First-principles data

We ran PBEsol on hexagonal Sc<sub>3</sub>Zr [P-6m2] and found that its unit-cell volume is 93.02 Å³ and its number of atoms in the cell is 4.